DFT results

Compound	Space group	Theory	Remark	Result
NaTlCdS2	C2/m	PET-OMAD-S (machine-learned potential)	-	unit cell volume (20 atoms) 500.2 Å³; volume per atom 25.01 Å³
Al₃Pt	R3̄m	DFT (PBEsol)	-	unit cell volume (hexagonal axes, 12 atoms) 187.3 Å³; volume per atom 15.61 Å³
Ga₂Pd₂YLa	P3̄m1	r2SCAN+rVV10	-	unit cell volume (6 atoms) 126.4 Å³
CuPd₅Co₂	I4/mmm	MACE-MPA-0 (machine-learned potential)	-	unit cell volume (16 atoms) 227.2 Å³
wurtzite InAs	P63mc	PBE+D3(BJ)	-	unit cell volume (Z = 2) 115.2 Å³
tetragonal perovskite NbKO₃	-	MACE-MPA-0+D3(BJ) (machine-learned potential)	-	unit cell volume (5 atoms) 66.65 Å³
AlInS₃	Cmc2₁	PBEsol+D3(BJ)	-	unit cell volume 426.5 Å³; number of atoms in the cell 20
MgZrPd2	Cmcm	EAM (force field)	doubtful: it relaxed to a cell whose proportions differ from the given one's by over 8%	unit cell volume (Z = 4) 306.2 Å³
ordered Ga₀.₆Al₀.₄Sb₀.₂As₀.₈	R3m	DFT (PBE)	-	unit cell volume (hexagonal axes) 746.8 Å³; number of atoms in the cell 30; volume per atom 24.89 Å³
TaInF₈	C2	r2SCAN+rVV10	-	unit cell volume (Z = 4) 571.6 Å³
KScS2	P-3m1	DFT-LDA	-	unit cell volume (4 atoms) 86.55 Å³
Ni₃Co	R3̄m	DFT (PBEsol)	-	unit cell volume (hexagonal axes, 12 atoms) 124.6 Å³; volume per atom 10.38 Å³
ZnCsSb	P6̄m2	r2SCAN+rVV10	-	unit cell volume (Z = 1) 106.6 Å³; volume per atom 35.55 Å³
Sn₂Si₂GeC₃	R3m	PET-OMAD-S (machine-learned potential)	-	unit cell volume (hexagonal axes, Z = 3) 372.6 Å³
Sc₃GaB₂N₆	Cm	PET-OMAD-S+D3(BJ) (machine-learned potential)	-	unit cell volume 244.6 Å³; number of formula units Z 2
Zn₃HgSeTe₃	Pmm2	r2SCAN+D3(BJ)-ATM	-	unit cell volume 225.1 Å³; number of formula units Z 1
AlZn₂Pd₅	I4/mmm	DFT (PBEsol)	-	unit cell volume (Z = 2) 223.9 Å³
tetragonal rutile VO₂	-	r2SCAN+D3(BJ)-ATM	-	unit cell volume (6 atoms) 58.03 Å³; volume per atom 9.672 Å³
ordered Sn₀.₅Ge₀.₂₅Si₀.₂₅	R3m	DFT (PBE)	-	unit cell volume (hexagonal axes, 12 atoms) 347.9 Å³
WSi₂C₃	P6₃mc	HSE06 hybrid DFT	-	unit cell volume 133.2 Å³; number of atoms in the cell 12
MnSr₄O₅	R3m	r2SCAN+U	-	unit cell volume (hexagonal axes) 973.2 Å³; number of atoms in the cell 60; volume per atom 16.22 Å³
B1 MgSe	-	PBE+D3	-	unit cell volume 163.4 Å³; number of formula units Z 4
Ta3Ag2	I4/mmm	EAM (force field)	doubtful: it relaxed to a cell whose proportions differ from the given one's by over 8%	unit cell volume (Z = 2) 182.9 Å³; volume per atom 18.29 Å³
TiSe₂O₆	P2₁/c	DFT (PBEsol)	-	unit cell volume (Z = 2) 253.1 Å³
HgAu₂GeS₂Te₂	Fmm2	r2SCAN meta-GGA	-	unit cell volume (Z = 4) 868.2 Å³
MgGeN2	R-3m	vdW-DF2	-	unit cell volume (hexagonal axes) 183.3 Å³; number of formula units Z 3
CuZn	P6̄m2	CHGNet 0.3.0 (machine-learned potential)	-	unit cell volume 25.86 Å³; number of atoms in the cell 2; volume per atom 12.93 Å³
Pb₂CaTeO₆	C2/m	PET-OMat-S (machine-learned potential)	-	unit cell volume (Z = 2) 295.4 Å³
Ni2TiIn	Fm-3m	HSE06+D3	-	unit cell volume (16 atoms) 212.2 Å³
Al₂GaSc₃N₆	C2/m	DFT (PBEsol)	-	unit cell volume (Z = 2) 238.6 Å³
NiPS₃	C2/m	PBE+D3	D3 may have made this false	unit cell volume 353.0 Å³; number of atoms in the cell 20
SrNa₂AsH	P4/mbm	HSE06 hybrid DFT	-	unit cell volume 217.4 Å³; number of formula units Z 2